formula, symmetry, system, functional, result
C8H6Br2CdN4, Cmcm, "(110) surface, ending in H over CN (out of CNBr2) and 2 N, from the bulk band edges", HSE, surface ionization energy 7.02 eV
C6H4CoN4O2, P212121, -, r²SCAN+rVV10, energy above hull 276 meV/atom; cohesive energy 5.17 eV/atom; density 2.03 g/cm³
Ir-Co-Ni compound Ir2CoNi, "I-4m2, No. 119", -, HSE, volume 12.1 Å³ per atom
Cs2LiVO4, Cmc21, -, r²SCAN, rms displacement along one axis at 298 K (Cs) 0.140 Å; rms displacement along one axis at 298 K (Li) 0.133 Å; rms displacement along one axis at 298 K (V) 0.109 Å; rms displacement along one axis at 298 K (O) 0.142 Å